r2SCAN gives ZrP2S6 (P42/m) a vibrational Helmholtz free energy at 50 K of 50 meV/atom, a vibrational Helmholtz free energy at 100 K of 47 meV/atom, a vibrational Helmholtz free energy at 200 K of 33 meV/atom, a vibrational Helmholtz free energy at 298 K of 10 meV/atom, a vibrational Helmholtz free energy at 600 K of -99 meV/atom and a vibrational Helmholtz free energy at 1000 K of -302 meV/atom.

r2SCAN predicts that dirhodium trisulfate (Rh2(SO4)3) (R-3) has a vibrational Helmholtz free energy at 50 K of 97 meV/atom, a vibrational Helmholtz free energy at 100 K of 96 meV/atom, a vibrational Helmholtz free energy at 200 K of 89 meV/atom, a vibrational Helmholtz free energy at 298 K of 76 meV/atom, a vibrational Helmholtz free energy at 600 K of 6 meV/atom and a vibrational Helmholtz free energy at 1000 K of -137 meV/atom.

r2SCAN gives CuEuAs (P63/mmc) a vibrational Helmholtz free energy at 50 K of 23 meV/atom, a vibrational Helmholtz free energy at 100 K of 18 meV/atom, a vibrational Helmholtz free energy at 200 K of -7 meV/atom, a vibrational Helmholtz free energy at 298 K of -43 meV/atom, a vibrational Helmholtz free energy at 600 K of -196 meV/atom and a vibrational Helmholtz free energy at 1000 K of -460 meV/atom.

r2SCAN gives disodium tetrachloropalladate (Na2PdCl4) (P4/ncc) a vibrational Helmholtz free energy at 50 K of 30 meV/atom, a vibrational Helmholtz free energy at 100 K of 25 meV/atom, a vibrational Helmholtz free energy at 200 K of 4 meV/atom, a vibrational Helmholtz free energy at 298 K of -28 meV/atom, a vibrational Helmholtz free energy at 600 K of -169 meV/atom and a vibrational Helmholtz free energy at 1000 K of -415 meV/atom.

r2SCAN predicts that Ga3Y2La3O12 (Ia-3d) has a vibrational Helmholtz free energy at 50 K of 60 meV/atom, a vibrational Helmholtz free energy at 100 K of 58 meV/atom, a vibrational Helmholtz free energy at 200 K of 48 meV/atom, a vibrational Helmholtz free energy at 298 K of 30 meV/atom, a vibrational Helmholtz free energy at 600 K of -62 meV/atom and a vibrational Helmholtz free energy at 1000 K of -240 meV/atom.

r2SCAN gives calcium carbonate-IIIb (P-1) a vibrational Helmholtz free energy at 50 K of 101 meV/atom, a vibrational Helmholtz free energy at 100 K of 100 meV/atom, a vibrational Helmholtz free energy at 200 K of 91 meV/atom, a vibrational Helmholtz free energy at 298 K of 76 meV/atom, a vibrational Helmholtz free energy at 600 K of -1 meV/atom and a vibrational Helmholtz free energy at 1000 K of -152 meV/atom.

r2SCAN predicts that Al8Fe4Zr (I4/mmm) has a vibrational Helmholtz free energy at 50 K of 48 meV/atom, a vibrational Helmholtz free energy at 100 K of 47 meV/atom, a vibrational Helmholtz free energy at 200 K of 37 meV/atom, a vibrational Helmholtz free energy at 298 K of 18 meV/atom, a vibrational Helmholtz free energy at 600 K of -81 meV/atom and a vibrational Helmholtz free energy at 1000 K of -270 meV/atom.

r2SCAN+rVV10 gives C2H3KS3 (P21/c) a vibrational Helmholtz free energy at 50 K of 143 meV/atom, a vibrational Helmholtz free energy at 100 K of 140 meV/atom, a vibrational Helmholtz free energy at 200 K of 127 meV/atom, a vibrational Helmholtz free energy at 298 K of 107 meV/atom, a vibrational Helmholtz free energy at 600 K of 18 meV/atom and a vibrational Helmholtz free energy at 1000 K of -145 meV/atom.

r2SCAN predicts that RhAg2SrF8 (P2/m) has a vibrational Helmholtz free energy at 50 K of 43 meV/atom, a vibrational Helmholtz free energy at 100 K of 39 meV/atom, a vibrational Helmholtz free energy at 200 K of 23 meV/atom, a vibrational Helmholtz free energy at 298 K of -2 meV/atom, a vibrational Helmholtz free energy at 600 K of -121 meV/atom and a vibrational Helmholtz free energy at 1000 K of -337 meV/atom.

r2SCAN+U gives MoZrBa2O6 (I4/mmm) a vibrational Helmholtz free energy at 50 K of 55 meV/atom, a vibrational Helmholtz free energy at 100 K of 52 meV/atom, a vibrational Helmholtz free energy at 200 K of 41 meV/atom, a vibrational Helmholtz free energy at 298 K of 20 meV/atom, a vibrational Helmholtz free energy at 600 K of -81 meV/atom and a vibrational Helmholtz free energy at 1000 K of -272 meV/atom.

r2SCAN gives AlGaO2 (R-3m) a vibrational Helmholtz free energy at 50 K of 76 meV/atom, a vibrational Helmholtz free energy at 100 K of 74 meV/atom, a vibrational Helmholtz free energy at 200 K of 67 meV/atom, a vibrational Helmholtz free energy at 298 K of 54 meV/atom, a vibrational Helmholtz free energy at 600 K of -22 meV/atom and a vibrational Helmholtz free energy at 1000 K of -177 meV/atom.

r2SCAN+U predicts that CrFeMgO4 (P4122) has a vibrational Helmholtz free energy at 50 K of 73 meV/atom, a vibrational Helmholtz free energy at 100 K of 73 meV/atom, a vibrational Helmholtz free energy at 200 K of 67 meV/atom, a vibrational Helmholtz free energy at 298 K of 55 meV/atom, a vibrational Helmholtz free energy at 600 K of -17 meV/atom and a vibrational Helmholtz free energy at 1000 K of -167 meV/atom.

r2SCAN+rVV10 predicts that VCuK2S4 (Fddd) has a vibrational Helmholtz free energy at 50 K of 37 meV/atom, a vibrational Helmholtz free energy at 100 K of 33 meV/atom, a vibrational Helmholtz free energy at 200 K of 14 meV/atom, a vibrational Helmholtz free energy at 298 K of -15 meV/atom, a vibrational Helmholtz free energy at 600 K of -145 meV/atom and a vibrational Helmholtz free energy at 1000 K of -376 meV/atom.

r2SCAN gives YAu2S4O16 (C2/m) a vibrational Helmholtz free energy at 50 K of 92 meV/atom, a vibrational Helmholtz free energy at 100 K of 90 meV/atom, a vibrational Helmholtz free energy at 200 K of 81 meV/atom, a vibrational Helmholtz free energy at 298 K of 65 meV/atom, a vibrational Helmholtz free energy at 600 K of -14 meV/atom and a vibrational Helmholtz free energy at 1000 K of -170 meV/atom.

r2SCAN gives Ni2GeSi (Pmc21) a vibrational Helmholtz free energy at 50 K of 41 meV/atom, a vibrational Helmholtz free energy at 100 K of 39 meV/atom, a vibrational Helmholtz free energy at 200 K of 26 meV/atom, a vibrational Helmholtz free energy at 298 K of 3 meV/atom, a vibrational Helmholtz free energy at 600 K of -108 meV/atom and a vibrational Helmholtz free energy at 1000 K of -315 meV/atom.

r2SCAN predicts that MnCaOS (Cmc21) has a vibrational Helmholtz free energy at 50 K of 46 meV/atom, a vibrational Helmholtz free energy at 100 K of 44 meV/atom, a vibrational Helmholtz free energy at 200 K of 30 meV/atom, a vibrational Helmholtz free energy at 298 K of 8 meV/atom, a vibrational Helmholtz free energy at 600 K of -101 meV/atom and a vibrational Helmholtz free energy at 1000 K of -304 meV/atom.

r2SCAN predicts that FeAsP (Pmn21) has a vibrational Helmholtz free energy at 50 K of 52 meV/atom, a vibrational Helmholtz free energy at 100 K of 51 meV/atom, a vibrational Helmholtz free energy at 200 K of 42 meV/atom, a vibrational Helmholtz free energy at 298 K of 25 meV/atom, a vibrational Helmholtz free energy at 600 K of -68 meV/atom and a vibrational Helmholtz free energy at 1000 K of -249 meV/atom.

r2SCAN gives AgScTiS4 (Imma) a vibrational Helmholtz free energy at 50 K of 38 meV/atom, a vibrational Helmholtz free energy at 100 K of 35 meV/atom, a vibrational Helmholtz free energy at 200 K of 18 meV/atom, a vibrational Helmholtz free energy at 298 K of -8 meV/atom, a vibrational Helmholtz free energy at 600 K of -130 meV/atom and a vibrational Helmholtz free energy at 1000 K of -351 meV/atom.

r2SCAN predicts that SrO2 (I4/mmm) has a vibrational Helmholtz free energy at 50 K of 48 meV/atom, a vibrational Helmholtz free energy at 100 K of 45 meV/atom, a vibrational Helmholtz free energy at 200 K of 29 meV/atom, a vibrational Helmholtz free energy at 298 K of 4 meV/atom, a vibrational Helmholtz free energy at 600 K of -113 meV/atom and a vibrational Helmholtz free energy at 1000 K of -326 meV/atom.

r2SCAN gives Li8GeO6 (P63cm) a vibrational Helmholtz free energy at 50 K of 80 meV/atom, a vibrational Helmholtz free energy at 100 K of 79 meV/atom, a vibrational Helmholtz free energy at 200 K of 74 meV/atom, a vibrational Helmholtz free energy at 298 K of 63 meV/atom, a vibrational Helmholtz free energy at 600 K of -4 meV/atom and a vibrational Helmholtz free energy at 1000 K of -147 meV/atom.

r2SCAN+rVV10 gives Ba2AuBi (Fm-3m) a vibrational Helmholtz free energy at 50 K of 8 meV/atom, a vibrational Helmholtz free energy at 100 K of -5 meV/atom, a vibrational Helmholtz free energy at 200 K of -47 meV/atom, a vibrational Helmholtz free energy at 298 K of -102 meV/atom, a vibrational Helmholtz free energy at 600 K of -314 meV/atom and a vibrational Helmholtz free energy at 1000 K of -655 meV/atom.

r2SCAN predicts that Ba2HfO4 (I4/mmm) has a vibrational Helmholtz free energy at 50 K of 46 meV/atom, a vibrational Helmholtz free energy at 100 K of 43 meV/atom, a vibrational Helmholtz free energy at 200 K of 28 meV/atom, a vibrational Helmholtz free energy at 298 K of 3 meV/atom, a vibrational Helmholtz free energy at 600 K of -112 meV/atom and a vibrational Helmholtz free energy at 1000 K of -323 meV/atom.

r2SCAN predicts that Na2AlO4H4Cl (P4/nmm) has a vibrational Helmholtz free energy at 50 K of 142 meV/atom, a vibrational Helmholtz free energy at 100 K of 141 meV/atom, a vibrational Helmholtz free energy at 200 K of 131 meV/atom, a vibrational Helmholtz free energy at 298 K of 116 meV/atom, a vibrational Helmholtz free energy at 600 K of 37 meV/atom and a vibrational Helmholtz free energy at 1000 K of -114 meV/atom.

r2SCAN gives Cr4GaNiS8 (F-43m) a vibrational Helmholtz free energy at 50 K of 47 meV/atom, a vibrational Helmholtz free energy at 100 K of 45 meV/atom, a vibrational Helmholtz free energy at 200 K of 34 meV/atom, a vibrational Helmholtz free energy at 298 K of 14 meV/atom, a vibrational Helmholtz free energy at 600 K of -88 meV/atom and a vibrational Helmholtz free energy at 1000 K of -282 meV/atom.

r2SCAN predicts that Pt3Ca2O8 (C2/m) has a vibrational Helmholtz free energy at 50 K of 70 meV/atom, a vibrational Helmholtz free energy at 100 K of 68 meV/atom, a vibrational Helmholtz free energy at 200 K of 60 meV/atom, a vibrational Helmholtz free energy at 298 K of 44 meV/atom, a vibrational Helmholtz free energy at 600 K of -38 meV/atom and a vibrational Helmholtz free energy at 1000 K of -202 meV/atom.

r2SCAN+rVV10 gives GeSiAsP (P3m1) a vibrational Helmholtz free energy at 50 K of 46 meV/atom, a vibrational Helmholtz free energy at 100 K of 43 meV/atom, a vibrational Helmholtz free energy at 200 K of 29 meV/atom, a vibrational Helmholtz free energy at 298 K of 6 meV/atom, a vibrational Helmholtz free energy at 600 K of -105 meV/atom and a vibrational Helmholtz free energy at 1000 K of -310 meV/atom.

r2SCAN+U predicts that TiNa2Cl4 (Pbam) has a vibrational Helmholtz free energy at 50 K of 29 meV/atom, a vibrational Helmholtz free energy at 100 K of 25 meV/atom, a vibrational Helmholtz free energy at 200 K of 5 meV/atom, a vibrational Helmholtz free energy at 298 K of -26 meV/atom, a vibrational Helmholtz free energy at 600 K of -165 meV/atom and a vibrational Helmholtz free energy at 1000 K of -408 meV/atom.

r2SCAN gives thallous molybdate (Tl2MoO4) (C2) a vibrational Helmholtz free energy at 50 K of 48 meV/atom, a vibrational Helmholtz free energy at 100 K of 41 meV/atom, a vibrational Helmholtz free energy at 200 K of 16 meV/atom, a vibrational Helmholtz free energy at 298 K of -18 meV/atom, a vibrational Helmholtz free energy at 600 K of -161 meV/atom and a vibrational Helmholtz free energy at 1000 K of -407 meV/atom.

r2SCAN gives SbBO4 (I41/amd) a vibrational Helmholtz free energy at 50 K of 99 meV/atom, a vibrational Helmholtz free energy at 100 K of 99 meV/atom, a vibrational Helmholtz free energy at 200 K of 94 meV/atom, a vibrational Helmholtz free energy at 298 K of 85 meV/atom, a vibrational Helmholtz free energy at 600 K of 26 meV/atom and a vibrational Helmholtz free energy at 1000 K of -103 meV/atom.

r2SCAN predicts that loellingite iron diarsenide has a vibrational Helmholtz free energy at 50 K of 42 meV/atom, a vibrational Helmholtz free energy at 100 K of 41 meV/atom, a vibrational Helmholtz free energy at 200 K of 29 meV/atom, a vibrational Helmholtz free energy at 298 K of 8 meV/atom, a vibrational Helmholtz free energy at 600 K of -100 meV/atom and a vibrational Helmholtz free energy at 1000 K of -300 meV/atom.

r2SCAN gives PtCa2Ge3 (P6/mmm) a vibrational Helmholtz free energy at 50 K of 27 meV/atom, a vibrational Helmholtz free energy at 100 K of 22 meV/atom, a vibrational Helmholtz free energy at 200 K of 1 meV/atom, a vibrational Helmholtz free energy at 298 K of -32 meV/atom, a vibrational Helmholtz free energy at 600 K of -176 meV/atom and a vibrational Helmholtz free energy at 1000 K of -427 meV/atom.

r2SCAN gives InB4O7 (Pmn21) a vibrational Helmholtz free energy at 50 K of 118 meV/atom, a vibrational Helmholtz free energy at 100 K of 117 meV/atom, a vibrational Helmholtz free energy at 200 K of 113 meV/atom, a vibrational Helmholtz free energy at 298 K of 104 meV/atom, a vibrational Helmholtz free energy at 600 K of 52 meV/atom and a vibrational Helmholtz free energy at 1000 K of -65 meV/atom.